Crystal, Space group, System, Method, Remark, Result, lab value
A15 V3As, -, "neutral vacancy on the vanadium sublattice, V-rich", DFT-r2SCAN, -, energy of formation 2.31 eV, -
K2SnWO6, "Fm-3m, No. 225", -, WC, doubtful, mh* (harmonic average over directions) 1.426 m0, -
CaEu2TeO6, R-3, -, DFT-r2SCAN, -, CBM effective mass 0.58 m0, -
CuAlO2, "R-3m, No. 166", temperature: 300, "Boltzmann equation in PET-MAD, on a structure that the potential relaxed and DFT didn't", -, "ratio of coherences' conductivity κC to total lattice thermal conductivity at room temperature (Boltzmann equation, machine-learned force field) 0.31 %; four-phonon scattering fraction for heat-carrying phonons at room temperature (BTE, MLIP) 10.3 %; thermal-conductivity-weighted median phonon mean free path at room temperature from the BTE with a machine-learning interatomic potential 71.9 nm; BTE-calculated a-axis lattice thermal conductivity κL at room temperature using a machine learning potential (MLP) 51.37 W m⁻¹ K⁻¹; lattice thermal conductivity κb at room temperature from BTE calculations with an ML potential 51.37 W m⁻¹ K⁻¹; MLIP-based BTE lattice thermal conductivity along c at room temperature 70.92 W m⁻¹ K⁻¹", "thermal conductivity 3.5 W/(m K) (delafossite, 298 K, bulk material), thermal conductivity 3.5 W/(m K) (delafossite, 298 K)"
Rb2KMnO4, Imm2, -, DFT-HSE06, -, computed min. direct gap 3.67 eV, -
NbSiP, "C2/m, No. 12", -, DFT-r2SCAN, -, ρ_calc 5.36 g/cm3; E_coh per atom 5.30 eV atom⁻¹; Fermi-level density of states 0.19 per eV per atom, -
InSbSe, Cm, -, r²SCAN+rVV10 shifted to the HSE06 gap, -, computed energy difference ΔE (absorption onset minus band gap) 0.44 eV; direct optical absorption onset E_onset at 10 μm⁻¹ 2.56 eV; α_dir(589 nm) 4.0 per μm; ideal solar conversion efficiency of a 0.5 micron thick PV cell without phonon-assisted absorption 16.9 %, -
CsBO2, "R-3c, No. 167", -, DFT-r2SCAN, -, rigidity modulus 8 GPa; Young's modulus 22 GPa, -
celestite (SrSO4), -, -, DFT-r2SCAN, -, electron effective mass along the b axis 0.48 m0; electron effective mass along the a axis 0.50 m0; electron mass parallel to the c-axis 0.51 m0, -
Hf4Ni4Si7, I4/mmm, -, DFT-r2SCAN, "metallic, and in good metals electrons carry most of the heat", B/G 1.64; longitudinal elastic wave velocity (vl) 6.02 km s⁻¹; transverse sound velocity 3.49 km s⁻¹; average sound velocity 3.87 km s⁻¹; Debye temperature 480 K; theoretical minimum κL 1.3 W m⁻¹ K⁻¹, -
PdPtIn2, P4/mmm, -, DFT-r2SCAN, -, bare intraband plasma frequency ħω_p 7.59 eV; smallest principal Drude plasma energy ħω_p 7.45 eV; lowest plasmon frequency 11.52 eV; plasmonic figure of merit −ε′/ε″ at 633 nm 0.38; solar absorptivity of the opaque material 31 %; T_vis of a 10 nm film 37 %, -
Rb2TcCl6, "Fm-3m, No. 225", -, r²SCAN+rVV10, -, energy above the convex hull 0.0 meV per atom; E_coh per atom 3.55 eV atom⁻¹; ρ_calc 3.33 g/cm3, -
diamond-cubic Ge, Fd-3m, As on Ge's site next to interstitial H, DFT-HSE06, -, binding energy (positive = bound) for EF at the VBM 0.01 eV; binding energy (positive = bound) for EF at midgap 0.76 eV; binding energy (positive = bound) for EF at the CBM 0.90 eV; binding energy (positive = bound) for neutral pair from neutral constituents 1.42 eV, -
Sc2AgAu, "P4/mmm, No. 123", -, DFT-r2SCAN, -, EFG tensor eigenvalue Vzz for Sc -0.02 ×10²¹ V/m²; EFG tensor eigenvalue Vzz for Ag 1.80 ×10²¹ V/m²; electric field gradient asymmetry η at the silver nucleus 0.00, -
Zr2Ru5InB2, "P4/mbm, No. 127", -, DFT-r2SCAN, -, magnitude of e²qQ/h at the In site 88.1 MHz; max. NQR freq. (In) 14.7 MHz; EFG tensor eigenvalue Vzz for B 0.22 ×10²¹ V/m²; electric field gradient asymmetry η at the boron nucleus 0.47; magnitude of e²qQ/h at the B site 0.221 MHz; max. NQR freq. (B) 0.114 MHz, -
MnP-type PdSn, -, "+1.5% uniaxial strain along [100], other dimensions held", vdW-DF2, -, N(E) within ~0.2 eV of EF 0.263 states/eV per atom, -